Zn4S3Se (Amm2, No. 38); DFT-PBEsol; unit cell volume 319.5 Å³; number of formula units Z 2
TaCr2Co5 (Cmmm); SOGGA; cell volume 177.2 Å³; number of atoms in the cell 16; volume per atom 11.07 Å³
SnSiO4 (Pmn2_1, No. 31); MACE-MPA-0+D3(BJ) (machine-learned potential); unit cell volume 120.7 Å³; number of formula units Z 2
potassium rhodium selenide (KRhSe2) (P-3m1, No. 164); DFT-PBEsol; volume of the unit cell 90.25 Å³; number of atoms in the cell 4
In2Al2PSb3 (Pmm2, No. 25); PET-MAD-S 1.6 (machine-learned potential); unit cell volume 236.3 Å³; number of atoms in the cell 8; volume per atom 29.54 Å³
tungsten nitride (W2N3) (Cm, No. 8); DFT-r2SCAN; unit-cell volume (20 atoms) 217.4 Å³
AlHf4N4 (I4/m); DFT-HSE06; volume of the unit cell 220.4 Å³; number of formula units Z 2
barium gallium silicide (Ba2Ga3Si) (P6/mmm, No. 191); optPBE-vdW; volume of the unit cell 340.7 Å³; number of formula units Z 2
PtPO2F6 (Cmmm, No. 65); r²SCAN+rVV10; volume of the conventional unit cell 247.1 Å³; number of formula units Z 2
intermetallic Fe3Zn2 (R-3m, No. 166); DFT-r2SCAN; cell volume (hexagonal axes, 30 atoms) 413.4 Å³
calcium palladium gallium germanide (Ca3Pd2Ga3Ge) (P-62m, No. 189); DFT-r2SCAN; unit cell volume 184.0 Å³; number of formula units Z 1
La3ThSi8 (P6/mmm); DFT-r2SCAN; cell volume V 256.2 Å³; number of formula units Z 1
thorium thallium copper selenide (ThTlCuSe3) (Cmcm, No. 63); DFT-r2SCAN; unit cell volume 667.3 Å³; number of formula units Z 4; volume per atom 27.80 Å³
lanthanum gallium germanide (LaGaGe) (I4_1md, No. 109); DFT-PBEsol; unit-cell volume 270.5 Å³; number of formula units Z 4; volume per atom 22.54 Å³
HoSI (Pmmn, No. 59); HSE06+D3(BJ); unit-cell volume 191.2 Å³; number of atoms in the cell 6; volume per atom 31.87 Å³
CdZnS2 (P3m1); PET-OMAD-S+D3(BJ) (machine-learned potential); unit cell volume 85.03 Å³; number of formula units Z 1